First-principles data

crystal & symmetry & functional & result \\
\hline
Co2 Mg1 Y3 & No. 123 & r²SCAN + SOC & magnetic anisotropy constant -0.13 MJ/m³; magnetic anisotropy energy -0.053 meV per magnetic atom; spin magnetisation 0.12 T \\
MnPt9Zn2 & P4/mmm & r²SCAN + SOC & magnetic anisotropy constant -0.64 MJ/m³; magnetic anisotropy energy -0.71 meV per magnetic atom; spin magnetisation 0.27 T \\
MgVPt6 & P4/mmm & r²SCAN + SOC & magnetic anisotropy constant 1.97 MJ/m³; magnetic anisotropy energy 1.5 meV per magnetic atom \\
Fe5GeB2 & I4/mcm & r²SCAN + SOC & magnetic anisotropy constant -0.72 MJ/m³; magnetic anisotropy energy -0.073 meV per magnetic atom; spin magnetisation 1.65 T \\
Br3 Fr1 V1 & No. 194 & r²SCAN + SOC & magnetic anisotropy constant -0.091 MJ/m³; magnetic anisotropy energy -0.090 meV per magnetic atom \\
Fe6 Ni1 Rh1 & No. 65 & r²SCAN + SOC & magnetic anisotropy constant 0.43 MJ/m³; magnetic anisotropy energy 0.038 meV per magnetic atom; magnetic anisotropy field 0.47 T; magnetic hardness parameter 0.32; bound on the energy product 689 kJ/m³; spin magnetisation 2.30 T \\
Ba1 Ga2 Ge1 Mn1 & No. 123 & r²SCAN + SOC & magnetic anisotropy constant -0.079 MJ/m³; magnetic anisotropy energy -0.054 meV per magnetic atom \\
chromium antimony trisulfide & No. 11 & r²SCAN + SOC & magnetic anisotropy constant 0.066 MJ/m³; magnetic anisotropy energy 0.044 meV per magnetic atom; spin magnetisation 0.33 T \\
Co9 Hf1 Y2 & No. 166 & r²SCAN + SOC & magnetic anisotropy constant 2.45 MJ/m³; magnetic anisotropy energy 0.29 meV per magnetic atom; magnetic anisotropy field 7.6 T; magnetic hardness parameter 2.15; bound on the energy product 132 kJ/m³; spin magnetisation 0.81 T \\
Mn2GaCr3Se8 & R-3m & r²SCAN + SOC & magnetic anisotropy constant -0.16 MJ/m³; magnetic anisotropy energy -0.060 meV per magnetic atom \\
Mn1 O8 P2 Pb1 & No. 12 & r²SCAN + SOC & magnetic anisotropy constant 0.056 MJ/m³; magnetic anisotropy energy 0.052 meV per magnetic atom \\
Fe1 Ga1 Pt2 & No. 123 & r²SCAN + SOC & magnetic anisotropy constant 6.12 MJ/m³; magnetic anisotropy energy 2.2 meV per magnetic atom \\